Computed values

[r2SCAN] La₂Cu₅Zn in Cmcm, orthorhombic: L* value = 80, CIELAB a* = 5, yellowness (b*) = 5, C*_ab = 7
[r2SCAN] Dy₃Pd₂Hg₃ in P-62m, hexagonal: K_0 = 83 GPa
[r2SCAN] Fr₂NaScF₆ in Fm-3m, cubic: Pugh ratio (K/G) = 2.21, v_l = 3.28 km s⁻¹, transverse sound velocity = 1.74 km s⁻¹, mean acoustic wave velocity = 1.95 km s⁻¹, Debye temperature θ_D = 221 K, minimum lattice thermal conductivity = 0.55 W/(m·K)
[r2SCAN] Ti₅Si in P-62m, hexagonal: interband contribution to ε_2 at 0.5 eV = 36, interband contribution to ε_2 at 0.75 eV = 58, interband contribution to ε_2 at 1 eV = 53, interband contribution to ε_2 at 1.25 eV = 30, interband contribution to ε_2 at 1.5 eV = 33, interband contribution to ε_2 at 2 eV = 24
[HSE06] C₃₈H₁₂F₁₀N₄ in P-1, triclinic: computed direct band gap = 2.11 eV, computed band gap with SOC = 1.97 eV
[r²SCAN+rVV10] ordered Mg₀.₅Cd₀.₅Te in Pmn2₁, orthorhombic, calculated at 300 K: cutoff frequency for 50% of the phonon heat transport = 25 cm^-1, cutoff frequency for 90% of the phonon heat transport = 63 cm^-1
[r2SCAN] BaAu₄Al₈Si in I4/mmm, tetragonal: unscreened intraband plasma energy = 4.04 eV, minimum unscreened plasma energy over polarizations = 2.35 eV, lowest plasmon energy ħω_pl = 14.34 eV, −ε_1/ε_2 at 633 nm = 0.01, α_s (opaque sample) = 40 %, luminous transmittance of a 10 nm thick film = 40 %
[r2SCAN] Mg₆FeGa₂ in P-62m, hexagonal: 3d-projected electron count per Fe site in the occupied bands = 6.9, occupied Fe 3d band center relative to the Fermi level = -2.51 eV, 4s-projected electron count per Ga site in the occupied bands = 1.6, occupied Ga 4s band center relative to the Fermi level = -6.08 eV, 4p-projected electron count per Ga site in the occupied bands = 3.3, occupied Ga 4p band center relative to the Fermi level = -2.67 eV
[HSE06] Ga₂O₃ glass, Cl incorporated on the O site, averaged over sites, E_F = E_VBM, relative to Cl₂ and O₂ molecules (remark: this method failed its lab check; a learned potential made the glass; the carrier often lies away from the defect): formation energy for q = -1 = 7.23 eV
[r²SCAN+rVV10] Y₆SnP₂Te₃ in C2/m, monoclinic: unscreened intraband plasma energy = 3.26 eV, minimum unscreened plasma energy over polarizations = 2.46 eV, lowest plasmon energy ħω_pl = 15.84 eV, α_s (opaque sample) = 63 %, luminous transmittance of a 10 nm thick film = 49 %, width of the hyperbolic frequency range = 0.06 eV
[r²SCAN+rVV10] C₁₃H₉Cu₂IN₄ in P2₁/m, monoclinic: minimum C–H interatomic distance = 1.08 Å, minimum C–N interatomic distance = 1.34 Å, nearest-neighbour spacing d(N–N) = 1.36 Å, nearest-neighbour spacing d(C–C) = 1.39 Å, minimum Cu–N interatomic distance = 1.89 Å, minimum Cu–I interatomic distance = 2.74 Å
[strained cells' levels (r²SCAN, without spin-orbit coupling)] NaHg₂InTe₄ in I-4, tetragonal, temperature: 600, bands: hse06, carriers: holes, doping: 19: hole deformation potential = 1.2 eV
[r²SCAN+rVV10] TiGeTe₆ in C2/m, monoclinic: computed Kane energy at the minimum direct band gap = 0.94 eV, computed offset of the absorption edge above E_g = 0.26 eV
[PBEsol] PdNi₆Au₂In₃ in P3m1, trigonal: formation energy from the elements = -0.01 eV/atom
[r²SCAN+rVV10] IrOF₂ in Pca2₁, orthorhombic (remark: elastically unstable): elastic constant C44 = -4.9 GPa, elastic constant C55 = 107 GPa, elastic constant C66 = 10.5 GPa
[r²SCAN+U] BeCoSi₂O₆ in Ibam, orthorhombic: zz component of the Be electric-field-gradient tensor in its principal axis system = -0.06 ×10²¹ V/m², EFG asymmetry parameter η at the Be site = 0.15, magnitude of e²qQ/h at the Be site = 0.076 MHz, highest ν_NQR(Be) = 0.038 MHz, zz component of the Co electric-field-gradient tensor in its principal axis system = -8.95 ×10²¹ V/m², EFG asymmetry parameter η at the Co site = 0.09
[HSE06+SOC] Hg0.375Cd0.625Se/Al0.0625Ga0.9375Sb on GaSb(110): valence band discontinuity ΔE_v (positive if higher in Hg₀.₃₇₅Cd₀.₆₂₅Se) = -1.059 eV, computed band gap E_g of Hg₀.₃₇₅Cd₀.₆₂₅Se = 0.705 eV, computed band gap E_g of Al₀.₀₆₂₅Ga₀.₉₃₇₅Sb = 0.640 eV
[ωB97X] TiS₂I₂ in C2/m, monoclinic: computed largest E_g near the Fermi energy = 6.314 eV, computed ε(lowest unoccupied) − ε(highest occupied) = 6.314 eV
[PET-OMat-S (machine-learned potential)] BaCuGaSn2 in I4mm: polycrystalline shear modulus in the Voigt-Reuss-Hill approximation = 25.42 GPa, E_VRH = 64.89 GPa, elastic stiffness c11 = 67.38 GPa, elastic stiffness c12 = 34.81 GPa, elastic stiffness c13 = 38.65 GPa, elastic stiffness c33 = 77.98 GPa
[r²SCAN+SOC] CoIn₃ in P4₂/mnm, tetragonal (remark: The undoped crystal's own electrons and holes change the coefficient by 10 μV/K or more up to 10²¹ per cm³ at 300 K, up to 10²¹ at 600 K and up to 10²¹ at 900 K, and the second set's often at heavier doping and lower temperature too. Those values, of which some even have their sign reversed, hang on the overlap, and on giving electrons and holes the same relaxation time): thermoelectric power of the undoped crystal at 300 K = -6 uV/K, thermoelectric power of the undoped crystal at 600 K = -21 uV/K, thermoelectric power of the undoped crystal at 900 K = -44 uV/K
[r2SCAN] crystalline NiRu on amorphous ZrO2 with 4.5 O/nm² between them (remark: a learned potential made the glass; this method failed its lab check): gate electrode EWF = 5.026 eV
[r2SCAN] Nb4Cr3Cu3 in P-3m1: largest local moment = 2.83 Bohr magnetons, saturation magnetization = 0.00 T, spin polarization ratio at the Fermi energy (absolute value) = 0.00 %
[HSE06] Cu₄CdHgI₈ in Amm2, orthorhombic: formation energy from the elements = -0.53 eV/atom
[PET-MAD-S 1.6 (machine-learned potential)] CsRbTeF₆ in P3, trigonal: wavenumber of the lowest-lying optical phonon at the Brillouin zone centre (negative if imaginary) = 48.43 cm^-1